DFT results

At the r²SCAN+U level, Na2MgMnO4 [P2/m, #10] shows a ΔHf of -2.2 eV atom⁻¹.

At the r²SCAN+rVV10 level, bcc Nb(100)/cubic GeTe(100) shows a shortest distance across the interface of 2.51 Å and an interface dipole barrier of -0.856 eV.

According to r²SCAN+rVV10, BaUI6 [Cc, #9] has a spontaneous electric polarisation (Ps) of 5.5 μC/cm2, a barrier height for polarisation switching, upper bound of 9.2 meV/atom, an upper bound on the polar well depth of 9.2 meV/atom, an upper limit of the intrinsic coercive field of 13.6 MV/cm and an energy difference ΔE (non-polar reference minus polar structure) of 9.2 meV/atom.

According to PBEsol, Sr3BrCl5 [Amm2, #38] has a static dielectric constant κ of 10.

According to r²SCAN+rVV10, the (103) surface of SrZn2Sb2 [P4/nmm, #129] has a WF of 3.9 eV.

According to LDA, BS [P-3m1] has a V/N of 13 Å³/atom.

At the r2SCAN level, Ga2Sn2S5 [Pna21, #33] shows an elastic stiffness C44 of 25.9 GPa, an elastic stiffness C55 of 12.6 GPa and an elastic stiffness C66 of 10.8 GPa.

According to r2SCAN, NaCaBe2(BO3)2F [Cc, #9] has a net spin moment of 0.0 μ_B/atom.

According to r2SCAN, Hf2ZrN4 [C2/m, #12] has a ΔHf of -1.8 eV atom⁻¹.

According to r²SCAN+rVV10, orthorhombic Si2N2O(110)/rhombohedral InGaZnO4(11-20) has a work of separation (WoS) of 2.13 J/m², a shortest distance across the interface of 1.62 Å and an interface dipole barrier of 1.44 eV.

At the r²SCAN+rVV10 level, In2SnBi2 [C2/m, #12] shows a real relative permittivity (n² − k²) at 633 nm of -20 and an ε2 at 633 nm of 20.

According to r2SCAN, CaB9N [R-3m, #166] has a modulus of rigidity (G) of 177 GPa, an E-modulus of 415 GPa, a Poisson's ratio ν of 0.17, a calculated density of 2.77 g/cc, an incompressibility K of 211 GPa and a universal anisotropy of 0.32.

At the r²SCAN+rVV10 level, Er(NO3)3 [P21/c] shows a modulus of rigidity (G) of 16.7 GPa, an E-modulus of 42.0 GPa, a Poisson's ratio ν of 0.26, a calculated density of 3.80 g/cc, an incompressibility K of 26.3 GPa and a universal anisotropy of 1.6.

According to r2SCAN, SrIr2O7 [Imma] has a theoretical energy gap of 0.0 eV.

According to r2SCAN, Na2In(CO3)(PO4) [P21/m, #11] has an incompressibility K of 39.0 GPa.

At the r²SCAN+rVV10 level, P63mc InN(11-20) on P63/mmc MoS2(0001) shows a work of separation (WoS) of 0.47 J/m², a shortest distance across the interface of 2.87 Å and an interface dipole barrier of 0.28 eV.